Simulation summary

With r2SCAN, we obtain for Al2AuBa2 (space group C2/c, No. 15) a real part of the relative permittivity at 633 nm of -0.11 and an ε_2 at 633 nm of 16.
With r2SCAN, we obtain for BaZn2 (space group C2/c, No. 15) a real part of the relative permittivity at 633 nm of -0.56 and an ε_2 at 633 nm of 17.
With r2SCAN, we obtain for IrNbNi2 (space group Cmcm, No. 63) a real part of the relative permittivity at 633 nm of 9.8 and an ε_2 at 633 nm of 41.
Calculations on Au2Dy5Sb (space group I4/mcm, No. 140) with r2SCAN yield a real part of the relative permittivity at 633 nm of -3.4 and an ε_2 at 633 nm of 13.
With r2SCAN, we obtain for Ni2Sc3Zn4 (space group C2/m, No. 12) a real part of the relative permittivity at 633 nm of -6.8 and an ε_2 at 633 nm of 16.
With r2SCAN, we obtain for Ca3Ge2In3Ni (space group P-62m, No. 189) a real part of the relative permittivity at 633 nm of 1.2 and an ε_2 at 633 nm of 29.
With r2SCAN, we obtain for MnRu2Sc (space group P4/mmm, No. 123) a real part of the relative permittivity at 633 nm of -1.7 and an ε_2 at 633 nm of 19.
Calculations on YSc2Cu2 (space group Cmcm) with r2SCAN yield a real part of the relative permittivity at 633 nm of -2.7 and an ε_2 at 633 nm of 11.
With r2SCAN, we obtain for CoHfNiTi (space group F-43m, No. 216) a real part of the relative permittivity at 633 nm of 1.9 and an ε_2 at 633 nm of 14.
Calculations on SrZnIn2 (space group Cmcm) with r2SCAN yield a real part of the relative permittivity at 633 nm of -1.2 and an ε_2 at 633 nm of 31.
With r2SCAN, we obtain for CrPt6Sn (space group P4/mmm) a real part of the relative permittivity at 633 nm of -2.0 and an ε_2 at 633 nm of 30.
With r2SCAN, we obtain for CuSn2Zr6 (space group P-62m, No. 189) a real part of the relative permittivity at 633 nm of 1.0 and an ε_2 at 633 nm of 19.
Calculations on NiPdTe (space group Pnma) with r2SCAN yield a real part of the relative permittivity at 633 nm of -4.5 and an ε_2 at 633 nm of 16.
Calculations on La3Pd4 (space group Cmcm, No. 63) with r2SCAN yield a real part of the relative permittivity at 633 nm of -1.7 and an ε_2 at 633 nm of 14.
With r2SCAN, we obtain for C5Ca4CuNi2 (space group C2/m, No. 12) a real part of the relative permittivity at 633 nm of 2.2 and an ε_2 at 633 nm of 6.8.
With r2SCAN, we obtain for CuIn4Pd15 (space group P4/mmm, No. 123) a real part of the relative permittivity at 633 nm of -6.4 and an ε_2 at 633 nm of 22.
With r2SCAN, we obtain for TaVIr2 (space group P4/mmm) a real part of the relative permittivity at 633 nm of 8.6 and an ε_2 at 633 nm of 22.
With r2SCAN, we obtain for MgSi2Th (space group I4_1/amd, No. 141) a real part of the relative permittivity at 633 nm of -2.6 and an ε_2 at 633 nm of 22.
Calculations on HfZr2Ir2In3 (space group Amm2) with r2SCAN yield a real part of the relative permittivity at 633 nm of 2.2 and an ε_2 at 633 nm of 27.
With r2SCAN, we obtain for CaCo2Zn (space group R3m, No. 160) a real part of the relative permittivity at 633 nm of 2.4 and an ε_2 at 633 nm of 15.
With r2SCAN, we obtain for SrPt5Ga2 (space group Immm) a real part of the relative permittivity at 633 nm of 0.21 and an ε_2 at 633 nm of 26.
Calculations on SrPd3Ga5 (space group Cmcm) with r2SCAN yield a real part of the relative permittivity at 633 nm of -9.1 and an ε_2 at 633 nm of 15.
With r2SCAN, we obtain for Ca2IrLa2 (space group P4/mmm, No. 123) a real part of the relative permittivity at 633 nm of -3.1 and an ε_2 at 633 nm of 17.
Calculations on P5SeSr8 (space group I-4, No. 82) with r2SCAN+rVV10 yield a real part of the relative permittivity at 633 nm of 6.9 and an ε_2 at 633 nm of 0.13.
With r2SCAN, we obtain for PbS6Ta3 (space group P6_3/mcm, No. 193) a real part of the relative permittivity at 633 nm of 9.9 and an ε_2 at 633 nm of 8.8.
With r2SCAN, we obtain for InNiPdY (space group F-43m, No. 216) a real part of the relative permittivity at 633 nm of -6.3 and an ε_2 at 633 nm of 13.
With r2SCAN+rVV10, we obtain for Ca4Ru (space group Ibam) a real part of the relative permittivity at 633 nm of -6.0 and an ε_2 at 633 nm of 10.
With r2SCAN, we obtain for antiperovskite AlCGd3 a real part of the relative permittivity at 633 nm of 7.4 and an ε_2 at 633 nm of 18.
With r2SCAN+rVV10, we obtain for As4Ba2SnZn2 (space group C2/m, No. 12) a real part of the relative permittivity at 633 nm of 6.6 and an ε_2 at 633 nm of 14.
Calculations on RhZnIn (space group Cmcm) with r2SCAN yield a real part of the relative permittivity at 633 nm of -3.3 and an ε_2 at 633 nm of 9.7.
Calculations on inverse perovskite AlCSc3 with r2SCAN yield a real part of the relative permittivity at 633 nm of 13 and an ε_2 at 633 nm of 11.
With r2SCAN, we obtain for Er5Pt2Bi (space group I4/mcm) a real part of the relative permittivity at 633 nm of -2.4 and an ε_2 at 633 nm of 14.